Simulation summary

According to r²SCAN, the cesium erbium cadmium telluride CsErCdTe3 (Cmcm, orthorhombic) (remark: 4f moments left out) has a magnetic moment per formula unit of 0.00 μB.
According to r²SCAN+U, CaCoO3 (P21/m) has a magnetic moment per formula unit of 0.00 μB.
According to GGA-PBEsol, MnNiAl2 intermetallic (P4/mmm, tetragonal) has a magnetic moment per formula unit of 1.00 μB.
At the optB88-vdW level, MnFe3 intermetallic (Cmmm, orthorhombic) (remark: another spin order may be lower) shows a magnetic moment per formula unit of 7.30 μB.
According to optPBE-vdW, Zr4TiAl3 intermetallic (Fmmm, orthorhombic) (remark: another spin order may be lower) has a magnetic moment per formula unit of 0.76 μB.
According to HSE, the magnesium carbide MgC2 (P42/mnm, tetragonal) has a magnetic moment per formula unit of 0.00 μB.
At the r²SCAN level, the copper zinc tungsten oxide CuZnW2O8 (P-1, triclinic) (remark: the magnetic order is undecided) shows a magnetic moment per formula unit of 1.00 μB.
According to r²SCAN+rVV10, the nickel manganese sulfide NiMnS2 (R3m, rhombohedral) has a magnetic moment per formula unit of 3.11 μB.
According to r²SCAN, the cesium potassium germanide Cs3KGe (I-43m, cubic) has a magnetic moment per formula unit of 0.00 μB.
At the r²SCAN level, the magnesium iridium boride MgIr5B3 (Imm2, orthorhombic) shows a magnetic moment per formula unit of 0.00 μB.
At the r²SCAN+U level, Ni2InGeO6 (P1, triclinic) shows a magnetic moment per formula unit of 0.00 μB.
According to GGA-PBE, MnPtCuNi5 intermetallic (Pmmm, orthorhombic) (remark: another spin order may be lower) has a magnetic moment per formula unit of 5.65 μB.
According to r²SCAN+U, the manganese gold oxide Mn3Au4O8 (P41212, tetragonal) has a magnetic moment per formula unit of 9.0 μB.
According to r²SCANh, the zinc palladium telluride Zn15PdTe15 (Pmn21, orthorhombic) has a magnetic moment per formula unit of 0.00 μB.
According to HSEsol, Co2CCl2 (P-3m1) (remark: another spin order may be lower) has a magnetic moment per formula unit of 2.74 μB.
According to WC, CoNi2Cu intermetallic (P4/mmm, tetragonal) has a magnetic moment per formula unit of 2.81 μB.
At the GGA-PBE level, Cs4Au7Sn2 intermetallic (R-3m, rhombohedral) shows a magnetic moment per formula unit of 0.00 μB.
At the r²SCAN level, the indium carbide In2C (P2/m, monoclinic) shows a magnetic moment per formula unit of 0.00 μB.
According to r²SCAN, MoNi4Pd3 (I4/mmm) has a magnetic moment per formula unit of 0.00 μB.
At the r²SCAN level, the palladium sulfide Pd3S2 (R32, rhombohedral) shows a magnetic moment per formula unit of 0.00 μB.
According to optB86b-vdW, the potassium thallium fluoride KTlF4 (I41/amd, tetragonal) has a magnetic moment per formula unit of 0.00 μB.
According to r²SCAN+U, the manganese hafnium tungsten oxide Mn2HfWO8 (Cmmm, orthorhombic) has a magnetic moment per formula unit of 0.00 μB.
According to rev-vdW-DF2, Sb8Te9 (P-3m1, trigonal) has a magnetic moment per formula unit of 0.00 μB.
According to GGA-PBE, the sodium vanadium sulfide NaV2S4 (P2/m, monoclinic) has a magnetic moment per formula unit of 0.41 μB.
At the r²SCAN+rVV10 level, Bi3Se2S2 (C2/m, monoclinic) shows a magnetic moment per formula unit of 0.00 μB.
According to r²SCAN, Li2Ca (Fd-3m) has a magnetic moment per formula unit of 0.00 μB.
According to r²SCAN, Zr2Fe (I4/mcm) has a magnetic moment per formula unit of 1.55 μB.
According to r²SCAN, Rb9Ti2O9 (P-1) has a magnetic moment per formula unit of 0.00 μB.
At the r²SCAN level, the copper cobalt manganese selenide CuCoMn2Se4 (I-4, tetragonal) shows a magnetic moment per formula unit of 6.0 μB.
At the r²SCAN level, Y3Ni4Ga4 intermetallic (Immm, orthorhombic) (remark: the magnetic order is undecided) shows a magnetic moment per formula unit of 0.43 μB.
At the r²SCAN level, Sm3MnFe2O9 (P1) (remark: 4f moments left out; the magnetic order is undecided) shows a magnetic moment per formula unit of 3.52 μB.
According to r²SCAN, SrAcMgO2(AsO4) (Pnma, orthorhombic) has a magnetic moment per formula unit of 0.00 μB.